First-principles data

According to DFT-r2SCAN, Ba4Bi3O11 (Amm2, orthorhombic) has an interband contribution to ε2 at 3 eV of 1.4 and an interband contribution to ε2 at 5 eV of 1.0.
At the DFT-r2SCAN level, As2GaNb5 (I4/mcm, tetragonal) shows an interband contribution to ε2 at 0.5 eV of 66, an interband contribution to ε2 at 0.75 eV of 49, an interband contribution to ε2 at 1 eV of 44, an interband contribution to ε2 at 1.25 eV of 34, an interband contribution to ε2 at 1.5 eV of 32 and an interband contribution to ε2 at 2 eV of 26.
At the DFT-r2SCAN level, Ga3OZr5 (P63/mcm, hexagonal) shows an interband contribution to ε2 at 3 eV of 15 and an interband contribution to ε2 at 5 eV of 8.3.
At the DFT-r2SCAN level, Ga4Pd2RhY (R-3m, rhombohedral) shows an interband contribution to ε2 at 3 eV of 12 and an interband contribution to ε2 at 5 eV of 7.5.